Calculated properties

| Crystal | Symmetry | Functional | Remark | Result |
|---|---|---|---|---|
| Pt-Li-Pd compound Pt6Li3Pd | #6 | PET-OMat-S (machine-learned potential) | - | cell volume V 146.3 Å³; number of atoms in the cell 10; volume per atom 14.63 Å³ |
| LuTaN2 (lutetium tantalum nitride) | #194 | PBEsol | - | cell volume V 91.15 Å³; number of atoms in the cell 8; volume per atom 11.39 Å³ |
| vacancy-ordered double perovskite Rb2SnCl6 | - | LDA | - | cell volume V 934.4 Å³; number of atoms in the cell 36 |
| Sc8P3S4 | #12 | r²SCAN | - | cell volume V (30 atoms) 568.5 Å³; volume per atom 18.95 Å³ |
| MnTe (manganese telluride) | #225 | PBEsol | not the ground state | cell volume V 173.6 Å³; number of atoms in the cell 8 |
| Mg-Ga compound Mg4Ga3 | #147 | r²SCAN | - | cell volume V (21 atoms) 409.7 Å³ |
| Na2SO4 | I-42m | PBEsol | - | cell volume V (Z = 2) 226.1 Å³ |
| Al3PAs2 | P3m1 | LDA | - | cell volume V 258.3 Å³; number of atoms in the cell 12; volume per atom 21.53 Å³ |
| AgHgSCl | #55 | r2SCAN+rVV10 | - | cell volume V (Z = 4) 384.8 Å³ |
| Co4Cr2O9 (cobalt chromium oxide) | #60 | r²SCAN | - | cell volume V 513.0 Å³; number of atoms in the cell 60; volume per atom 8.550 Å³ |
| Ra3Sb4 | Fdd2 | r2SCAN+rVV10 | - | cell volume V (56 atoms) 2393 Å³ |
| Sr2SiO4 | #70 | SevenNet-l3i5 (machine-learned potential) | - | cell volume V (Z = 8) 872.9 Å³ |
| AgBiSe2 (silver bismuth selenide) | #123 | revPBE+D3(BJ) | - | cell volume V 96.07 Å³; number of formula units Z 1 |
| CdIn2SnAsP3 | Cm | PBEsol | - | cell volume V (16 atoms) 414.9 Å³; volume per atom 25.93 Å³ |
| MgZnS2 (magnesium zinc sulfide) | #26 | r²SCAN | - | cell volume V 168.5 Å³; number of atoms in the cell 8 |
| Au-In-Sn compound AuInSn | #12 | HSEsol | - | cell volume V 287.3 Å³; number of atoms in the cell 12 |
| BaAl2S4 (barium aluminum sulfide) | #66 | vdW-DF2 | - | cell volume V 774.8 Å³; number of formula units Z 4; volume per atom 27.67 Å³ |
| Ir-Rh compound IrRh2 | #141 | PBEsol | - | cell volume V (24 atoms) 328.1 Å³ |
| NaNdCoSi (sodium neodymium cobalt silicide) | #129 | r2SCAN+rVV10 | - | cell volume V (8 atoms) 194.0 Å³ |
| Mn3Br5 (manganese bromide) | #6 | r2SCAN+U | - | cell volume V (16 atoms) 448.0 Å³ |
| Ra2YTaO6 (radium yttrium tantalum oxide) | #225 | r2SCANh | - | cell volume V 618.8 Å³; number of atoms in the cell 40 |
| H2MgF4 | #12 | r2SCAN+D3(BJ) | - | cell volume V (Z = 2) 123.0 Å³ |
| gamma''-NbNi3 | I4/mmm | CHGNet 0.3.0 (machine-learned potential) | - | cell volume V 99.51 Å³; number of formula units Z 2; volume per atom 12.44 Å³ |
| AgHg2InS4 (silver mercury indium sulfide) | #8 | r²SCAN | - | cell volume V (16 atoms) 405.9 Å³; volume per atom 25.37 Å³ |